compound, symmetry, system, method, result
HfPdPt6, P4/mmm, -, r2SCAN, ηQ(Hf) 0.00; principal component of the electric field gradient at the palladium site -3.37 ×10²¹ V/m²; ηQ(Pd) 0.00
Mg2Cu3Zn, R-3m, -, r2SCAN, ηQ(Zn) 0.00; magnitude of the Zn quadrupole coupling constant 18.2 MHz; highest pure quadrupole resonance frequency of zinc 5.45 MHz
Mg3InSe4, P-43m, -, r2SCAN+rVV10, ηQ(Se) 0.00
TaRhPt, Imm2, -, r2SCAN, ηQ(Ta) 0.68; principal component of the electric field gradient at the rhodium site -6.26 ×10²¹ V/m²; ηQ(Rh) 0.86
MnAuSe2, Ibam, -, r2SCAN+rVV10, ηQ(Mn) 0.94; magnitude of the Mn quadrupole coupling constant 25.9 MHz; highest pure quadrupole resonance frequency of manganese 6.90 MHz; principal component of the electric field gradient at the selenium site 12.0 ×10²¹ V/m²; ηQ(Se) 0.06
HfRhIrAl, I-4m2, -, r2SCAN, ηQ(Hf) 0.00; ηQ(Rh) 0.00
Sc4Zn2InGa, R-3m, -, r2SCAN, ηQ(Ga) 0.00; magnitude of the Ga quadrupole coupling constant 0.894 MHz; highest pure quadrupole resonance frequency of gallium 0.447 MHz
SrTi2Sb2O, P4/mmm, 121Sb Mössbauer spectroscopy, r2SCAN, ηQ(Sb) 0.00
PdPt2Ag, R-3m, -, r2SCAN, ηQ(Pd) 0.00; principal component of the electric field gradient at the silver site -4.33 ×10²¹ V/m²; ηQ(Ag) 0.00
Ba4Sr3Mg, P4/mmm, -, r2SCAN, ηQ(Mg) 0.00
Zn4OS3, P-43m, -, r2SCAN, ηQ(S) 0.00; magnitude of the S quadrupole coupling constant 9.09 MHz; highest pure quadrupole resonance frequency of sulfur 4.55 MHz
BaSrCaAg, P4mm, -, r2SCAN, ηQ(Ba) 0.00; ηQ(Sr) 0.00
Sc3IrPd2, P4/mmm, -, r2SCAN, ηQ(Pd) 0.00
Na4BaPd3F12, Im-3, -, r2SCAN, ηQ(F) 0.04
CaPd12B4, Im-3, -, r2SCAN, ηQ(B) 0.00; magnitude of the B quadrupole coupling constant 0.087 MHz; highest pure quadrupole resonance frequency of boron 0.043 MHz
CuTi2Se4, Fd-3m, -, r2SCAN, ηQ(Se) 0.00
TaPdPt, Ama2, -, r2SCAN, ηQ(Ta) 0.01; principal component of the electric field gradient at the palladium site -5.04 ×10²¹ V/m²; ηQ(Pd) 0.03
HfRuPt2, P4/mmm, -, r2SCAN, ηQ(Hf) 0.00; ηQ(Ru) 0.00
WMnPt4, P4/mmm, -, r2SCAN, ηQ(W) 0.00; principal component of the electric field gradient at the manganese site -2.69 ×10²¹ V/m²; ηQ(Mn) 0.00; magnitude of the Mn quadrupole coupling constant 21.5 MHz; highest pure quadrupole resonance frequency of manganese 6.44 MHz
CH2HgN5, P2_1/c, -, r2SCAN+rVV10, ηQ(C) 0.33
Sr2CrSbO6, Fm-3m, -, r2SCAN+U, ηQ(Sb) 0.00; magnitude of the Sb quadrupole coupling constant 0.177 MHz; highest pure quadrupole resonance frequency of antimony 0.053 MHz; principal component of the electric field gradient at the oxygen site 9.93 ×10²¹ V/m²; ηQ(O) 0.00; magnitude of the O quadrupole coupling constant 6.15 MHz
Cs4KZn3F12, Im-3m, -, r2SCAN, ηQ(Zn) 0.00; magnitude of the Zn quadrupole coupling constant 15.3 MHz; highest pure quadrupole resonance frequency of zinc 4.59 MHz
LiSbTeO6, P-31c, -, r2SCAN, ηQ(Te) 0.00; principal component of the electric field gradient at the oxygen site -11.3 ×10²¹ V/m²; ηQ(O) 0.89; magnitude of the O quadrupole coupling constant 6.99 MHz; highest pure quadrupole resonance frequency of oxygen 1.88 MHz